We ran PBE+U on Li2Ni3NbO8 [No. 186] and found that its volume of the unit cell is 287.3 Å³ and its number of formula units Z is 2.
When Ti2MoGa [No. 225] is calculated with DFT (PBEsol), the volume of the unit cell (Z = 4) is 243.6 Å³ and the volume per atom is 15.23 Å³.
When CaAg2La [Fm-3m] is calculated with PET-OMAD-S (machine-learned potential), the volume of the unit cell (16 atoms) is 413.3 Å³.
We ran SevenNet-l3i5 (machine-learned potential) on ZnCu2SiS4 [No. 31] and found that its volume of the unit cell (Z = 2) is 293.4 Å³ and its volume per atom is 18.34 Å³.
We ran DFT (PBEsol) on Rh3Ga [No. 221] and found that its volume of the unit cell is 54.42 Å³, its number of atoms in the cell is 4 and its volume per atom is 13.61 Å³.
When Ga5P3As2 [R3m] is calculated with PET-OMat-S+D3(BJ) (machine-learned potential), the volume of the unit cell (hexagonal axes, 30 atoms) is 637.3 Å³ and the volume per atom is 21.24 Å³.
We ran r2SCAN meta-GGA on Pb3ZnSnGe4O14 [No. 1] and found that its volume of the unit cell (23 atoms) is 322.7 Å³.
We ran DFT (PBEsol) on Ti3W3Al2 [No. 155] and found that its volume of the unit cell (hexagonal axes) is 371.2 Å³ and its number of formula units Z is 3.
When Ba5P9 [No. 43] is calculated with r²SCAN+rVV10, the volume of the unit cell is 3052 Å³, the number of formula units Z is 8 and the volume per atom is 27.25 Å³.
When Mo3NiPt2 [Pmmn] is calculated with r2SCAN meta-GGA, the volume of the unit cell (24 atoms) is 346.6 Å³ and the volume per atom is 14.44 Å³.
We ran DFT (PBEsol) on La2Co2ZnCd [P-3m1] and found that its volume of the unit cell is 250.6 Å³ and its number of formula units Z is 2.
When Hg4ZnBr10 [No. 166] is calculated with r²SCAN+rVV10, the volume of the unit cell (hexagonal axes, 45 atoms) is 1283 Å³ and the volume per atom is 28.51 Å³.
We ran r2SCAN meta-GGA on C-type ytterbium(III) oxide and found that its volume of the unit cell is 1127 Å³ and its number of formula units Z is 16.
When chromium mononitride (CrN) [No. 131] is calculated with r2SCAN meta-GGA, the volume of the unit cell (Z = 2) is 43.04 Å³.
When CsPbI2Br [No. 62] is calculated with revPBE+D3, the volume of the unit cell is 910.0 Å³ and the number of formula units Z is 4.
We ran r2SCAN meta-GGA on CoGeTe [Pbca] and found that its volume of the unit cell (24 atoms) is 426.0 Å³.
When HgCdSTe [No. 115] is calculated with MACE-MPA-0 (machine-learned potential), the volume of the unit cell (8 atoms) is 252.5 Å³ and the volume per atom is 31.56 Å³.
When Sc2FeIr [P4/mmm] is calculated with MACE-MPA-0 (machine-learned potential), the volume of the unit cell (4 atoms) is 64.61 Å³.
When VCu [No. 65] is calculated with r2SCAN meta-GGA, the volume of the unit cell (8 atoms) is 100.1 Å³.
When Sr2CoHfO6 [No. 123] is calculated with r²SCAN+U, the volume of the unit cell (Z = 1) is 127.1 Å³.
When Ge2Si3 [No. 12] is calculated with PET-OMAD-S (machine-learned potential), the volume of the unit cell (20 atoms) is 419.5 Å³.
We ran r2SCAN meta-GGA on Ba4GeN4 [No. 2] and found that its volume of the unit cell is 374.6 Å³ and its number of formula units Z is 2.
When HfZr3Se8 [No. 121] is calculated with DFT (PBEsol), the volume of the unit cell is 560.3 Å³ and the number of formula units Z is 2.
We ran PET-OMat-S (machine-learned potential) on MnCoPtNi [Pmmm] and found that its volume of the unit cell (Z = 1) is 50.08 Å³ and its volume per atom is 12.52 Å³.
When CuSnF6 [No. 15] is calculated with r²SCAN+U, the volume of the unit cell (32 atoms) is 408.0 Å³.
We ran r²SCAN+rVV10 on WNbTe4 [No. 35] and found that its volume of the unit cell (Z = 2) is 321.7 Å³.
When Sr2Au2CoO2S2 [No. 139] is calculated with DFT (PBEsol), the volume of the unit cell (Z = 2) is 290.2 Å³.
When Y2Zn17 [No. 166] is calculated with PET-OMat-S (machine-learned potential), the volume of the unit cell (hexagonal axes, 57 atoms) is 918.6 Å³.
We ran r2SCAN meta-GGA on Y2ZnIn [P4/mmm] and found that its volume of the unit cell is 97.99 Å³, its number of atoms in the cell is 4 and its volume per atom is 24.50 Å³.
We ran rev-vdW-DF2 on Ga2SnSi3O11 [No. 1] and found that its volume of the unit cell is 235.0 Å³, its number of atoms in the cell is 17 and its volume per atom is 13.82 Å³.
We ran r2SCAN meta-GGA on Cs2MoF5 [No. 123] (remark: not the ground state) and found that its volume of the unit cell is 183.9 Å³ and its number of atoms in the cell is 8.
We ran SevenNet-l3i5 (machine-learned potential) on LiY6Ag [P-6m2] and found that its volume of the unit cell (8 atoms) is 230.9 Å³ and its volume per atom is 28.87 Å³.